## GaAlP₂ (Pmc2₁)
PBE results
cell volume V: 167.0 Å³
number of atoms in the cell: 8

## CsCl-type cesium hydride (Pm3̄m)
r2SCAN results
cell volume V (2 atoms): 55.48 Å³

## YNi₂RhPt₂ (Cmmm)
r2SCAN results
cell volume V (12 atoms): 190.6 Å³

## SrAuGa₂Sn (Imm2)
r2SCAN results
cell volume V (Z = 2): 231.3 Å³

## Al₄GeO₈ (C2/m)
PBEsol results
cell volume V (Z = 2): 261.8 Å³

## MgPd₄Zn (C2/m)
r2SCAN results
cell volume V (12 atoms): 176.6 Å³

## ZrCu (Cmmm)
MACE-MPA-0 (machine-learned potential) results
remark: doubtful: it relaxed to a cell whose proportions differ from the given one's by over 8%
cell volume V (8 atoms): 139.9 Å³
volume per atom: 17.49 Å³

## lead(II) oxide (Pmn2₁)
HSE06+D3 results
cell volume V: 72.52 Å³
number of atoms in the cell: 4
volume per atom: 18.13 Å³

## GeSSe (P3m1)
PBE+D3(BJ) results
cell volume V (6 atoms): 124.4 Å³

## V5O9 (P-1)
r2SCANh results
cell volume V (28 atoms): 310.0 Å³

## A15 V₃Sn (Pm3̄n)
PBE results
cell volume V (Z = 2): 122.3 Å³

## Y₆N₅ (C2/m)
r2SCAN results
cell volume V: 357.3 Å³
number of atoms in the cell: 22
volume per atom: 16.24 Å³

## TiNbO₄ (I4̄m2)
PBE results
cell volume V: 150.8 Å³
number of formula units Z: 2

## cubic perovskite rubidium cadmium fluoride
PBEsol results
cell volume V (Z = 1): 87.42 Å³
volume per atom: 17.48 Å³

## LaAgSi₂ (Cmcm)
PBEsol results
cell volume V: 316.0 Å³
number of atoms in the cell: 16
volume per atom: 19.75 Å³

## NaSrInCl6 (P-31c)
r2SCAN+rVV10 results
cell volume V (18 atoms): 490.5 Å³